Computed values

## Ag3Hf20LuSn12 (P-31m), no spin
r²SCAN results
mass per unit volume: 11.97 g/cm^3
cohesive energy Ec: 5.33 eV per atom
total density of states (TDOS) at EF: 0.689 per eV per atom

## CoScZrO5 (P4mm)
r2SCAN+U results
mass per unit volume: 4.20 g/cm^3
formation energy ΔEcp relative to the most competing phases: 211 meV/atom

## La4Pb6S22Sr2V5 (P-1)
r2SCAN+rVV10 results
mass per unit volume: 5.49 g/cm^3
formation energy ΔEcp relative to the most competing phases: 14 meV/atom
cohesive energy Ec: 4.89 eV per atom

## InMn2Zr2 (Cmmm)
r²SCAN results
mass per unit volume: 6.87 g/cm^3

## BaCrMoO6 (Cm)
GGA-PBEsol results
mass per unit volume: 3.814 g/cm^3
average nearest-neighbor distance: 1.842 Å
unit-cell parameter a: 11.99 Å
b-axis lattice constant: 3.903 Å
unit-cell parameter c: 7.244 Å
conventional-cell β: 101.7 degrees

## rock-salt hafnium(III) nitride (Fm-3m)
GGA-PBEsol results
mass per unit volume: 14.02 g/cm^3
formation energy ΔEcp relative to the most competing phases: 19 meV/atom
total density of states (TDOS) at EF: 0.30 per eV per atom
expt.: density = 13.8 g/cm³

## amorphous Si56Al39Ti5 oxide
a learned potential results
ρ_mass: 2.434 g/cm^3
total atom concentration: 71.474 atoms/nm³
mean coordination number (CN) of cations: 4.113

## amorphous TiO2–BaO (59 mol% TiO2, 41 mol% BaO)
r2SCAN+rVV10 results
remark: a learned potential made the glass
dens.: 4.59 g/cm^3

## BiNbSc (I4/mmm)
r²SCAN results
mass per unit volume: 8.598 g/cm^3
average nearest-neighbor distance: 2.959 Å
unit-cell parameter a: 4.172 Å
unit-cell parameter c: 15.39 Å
average distance from the Nb site to its 12 nearest neighbors: 3.074 Å

## Nb3O9Pb2Sn (Cmmm)
r²SCAN results
mass per unit volume: 7.947 g/cm^3
average nearest-neighbor distance: 2.193 Å
unit-cell parameter a: 5.730 Å
b-axis lattice constant: 17.21 Å
unit-cell parameter c: 4.050 Å
average distance from the Nb site to its 6 nearest neighbors: 2.026 Å

## BeGe47Ti47V (Pm)
r²SCAN results
mass per unit volume: 6.25 g/cm^3
cohesive energy Ec: 4.89 eV per atom
total density of states (TDOS) at EF: 0.247 per eV per atom

## F7LaV (P-1)
r2SCAN+U+rVV10 results
mass per unit volume: 4.52 g/cm^3
formation energy ΔEcp relative to the most competing phases: 6 meV/atom

## monoclinic copper difluoride
r2SCAN+U results
mass per unit volume: 4.92 g/cm^3
formation energy ΔEcp relative to the most competing phases: -239 meV/atom
expt.: density = 4.85 g/cm³

## amorphous Co82Ta18 (at.%)
r²SCAN results
remark: a learned potential made the glass; some cells are partly ordered
dens.: 11.1 g/cm^3

## PtTe4W (R-3m)
r2SCAN+rVV10 results
mass per unit volume: 9.056 g/cm^3
average nearest-neighbor distance: 2.713 Å
unit-cell parameter a: 3.790 Å
unit-cell parameter c: 39.32 Å
average distance from the Te site to its 3 nearest neighbors: 2.713 Å

## Zr3GeAs (Cmcm)
r²SCAN results
mass per unit volume: 6.598 g/cm^3
average nearest-neighbor distance: 2.634 Å
unit-cell parameter a: 3.766 Å
b-axis lattice constant: 12.33 Å
unit-cell parameter c: 9.135 Å
average distance from the As site to its 6 nearest neighbors: 2.637 Å

## Al3Mo2Sr3 (Pmm2)
r²SCAN results
mass per unit volume: 3.68 g/cm^3
formation energy ΔEcp relative to the most competing phases: 73 meV/atom
cohesive energy Ec: 3.59 eV per atom
total density of states (TDOS) at EF: 0.64 per eV per atom

## B2La3 (P4/mbm)
r²SCAN results
mass per unit volume: 5.78 g/cm^3
cohesive energy Ec: 5.11 eV per atom
total density of states (TDOS) at EF: 0.51 per eV per atom

## beryllium peroxide (Pa-3), +1% biaxial strain in the (001) plane
r²SCAN results
mass per unit volume: 3.445 g/cm^3
average nearest-neighbor distance: 1.572 Å
shortest center-to-vertex distance in the Be coordination polyhedron: 1.798 Å
maximum first-shell Be–neighbour separation r_max: 1.839 Å
strain perpendicular to the (001) plane: -0.838 %

## AsCdInTe (R3m)
r2SCAN+rVV10 results
mass per unit volume: 5.72 g/cm^3
formation energy ΔEcp relative to the most competing phases: 41 meV/atom
cohesive energy Ec: 2.77 eV per atom

## Ti4MnCo (Cmmm)
r²SCAN results
mass per unit volume: 5.957 g/cm^3
average nearest-neighbor distance: 2.562 Å
unit-cell parameter a: 4.228 Å
b-axis lattice constant: 9.539 Å
unit-cell parameter c: 4.221 Å
average distance from the Mn site to its 8 nearest neighbors: 2.565 Å

## CaHfSe3 (Pnma)
r²SCAN results
mass per unit volume: 6.11 g/cm^3
cohesive energy Ec: 4.99 eV per atom

## GeTi2 (I4/mcm)
r²SCAN results
mass per unit volume: 5.759 g/cm^3
average nearest-neighbor distance: 2.619 Å
unit-cell parameter a: 6.184 Å
unit-cell parameter c: 5.077 Å
average distance between Ti and its 15 nearest neighbours: 3.026 Å

## Al5LiO8 (P4332)
r²SCAN results
mass per unit volume: 3.63 g/cm^3
formation energy ΔEcp relative to the most competing phases: -23 meV/atom
cohesive energy Ec: 6.25 eV per atom
expt.: density = 3.61 g/cm³ (zeta alumina, cubic)

## Li2Sr2Nb3O10 (I4/mmm)
r²SCAN results
mass per unit volume: 5.03 g/cm^3
formation energy ΔEcp relative to the most competing phases: 10 meV/atom
cohesive energy Ec: 6.19 eV per atom
total density of states (TDOS) at EF: 0.19 per eV per atom

## As2BaCoFe (I-4m2)
r²SCAN results
mass per unit volume: 6.43 g/cm^3

## Ag2CdGeSe2Te2 (C2)
r²SCAN results
mass per unit volume: 5.79 g/cm^3
formation energy ΔEcp relative to the most competing phases: 22 meV/atom
cohesive energy Ec: 2.82 eV per atom

## BFe3O5 ludwigite (Pbam)
r2SCAN+U results
mass per unit volume: 4.76 g/cm^3
formation energy ΔEcp relative to the most competing phases: -23 meV/atom
expt.: density = 4.7 g/cm³ (paigeite)

## MnCo2Sn (Fm-3m), +3% biaxial strain in the (001) plane
r²SCAN results
mass per unit volume: 8.911 g/cm^3
average nearest-neighbor distance: 2.605 Å
shortest center-to-vertex distance in the Mn coordination polyhedron: 2.605 Å
maximum first-shell Mn–neighbour separation r_max: 2.605 Å
strain perpendicular to the (001) plane: -2.838 %

## amorphous Ge31Sb33S36 (at.%)
r2SCAN+rVV10 results
remark: a learned potential made the glass
dens.: 4.60 g/cm^3

## VSi19CN29H10 (P1)
r²SCAN results
mass per unit volume: 2.76 g/cm^3
cohesive energy Ec: 5.39 eV per atom

## Ag3Mg2RhSc2 (I4/mmm)
r²SCAN results
mass per unit volume: 6.487 g/cm^3
average nearest-neighbor distance: 2.832 Å
unit-cell parameter a: 4.619 Å
unit-cell parameter c: 27.12 Å
average distance between Sc and its 14 nearest neighbours: 3.058 Å
average distance between Mg and its 14 nearest neighbours: 3.053 Å